Simulation summary

Calculations on trigonal Cd2SeTe [#156] with PBE+D3+U yield a conventional cell volume of 126.8 Å³, a number of formula units Z of 1 and a volume per atom of 31.71 Å³.

With SevenNet-0 (machine-learned potential), we obtain for alpha-CsCl a unit cell volume of 74.57 Å³ and a number of formula units Z of 1.

Calculations on tetragonal RuNiCaAs2 [#119] with r2SCAN yield a cell volume of 178.8 Å³, a number of formula units Z of 2 and a volume per atom of 17.88 Å³.

With PBEsol+D3, we obtain for orthorhombic Al2BAs3 [#44] a volume of the conventional unit cell of 231.2 Å³ and a number of formula units Z of 2.

With rev-vdW-DF2, we obtain for monoclinic Bi2Sc2Sb2Te9 [#8] a conventional cell volume (Z = 2) of 982.7 Å³ and a volume per atom of 32.76 Å³.

Calculations on Li2BaCrO4 [I-42m] with PBEsol yield a unit-cell volume (Z = 2) of 203.5 Å³.

Calculations on triclinic Ru2Ca3Sr5N8 [#1] with Hartree-Fock yield a unit cell volume (18 atoms) of 324.6 Å³.

Calculations on perovskite-type Rh3YB [#221] with PET-OMat-S (machine-learned potential) yield a unit cell volume (Z = 1) of 73.95 Å³.

Calculations on Sc8In2AlGa [Imm2] with PET-OMat-S (machine-learned potential) yield a volume of the conventional unit cell (24 atoms) of 531.9 Å³.

Calculations on CsGeSbBr6 [P312] with PET-MAD-S 1.6 (machine-learned potential) yield a unit-cell volume (Z = 1) of 373.5 Å³.

Calculations on monoclinic AuSb [#8] with r2SCAN yield a volume of the unit cell (12 atoms) of 281.9 Å³.

With PBEsol, we obtain for monoclinic Pb4MgSe5 [#12] a unit-cell volume (20 atoms) of 536.6 Å³ and a volume per atom of 26.83 Å³.

Calculations on tetragonal CdTl4I6 [#128] with vdW-DF3-opt2 yield a volume of the conventional unit cell of 802.6 Å³, a number of formula units Z of 2 and a volume per atom of 36.48 Å³.

Calculations on monoclinic Ag4PdNiY6 [#12] with r2SCAN+rVV10 yield a cell volume (24 atoms) of 535.0 Å³ and a volume per atom of 22.29 Å³.

With PBEsol, we obtain for SnSSe [F-43m] a volume of the unit cell of 1192 Å³ and a number of atoms in the cell of 48.

Calculations on orthorhombic Sn3Pd5Ba [#63] with r2SCAN yield a unit cell volume of 780.1 Å³, a number of atoms in the cell of 36 and a volume per atom of 21.67 Å³.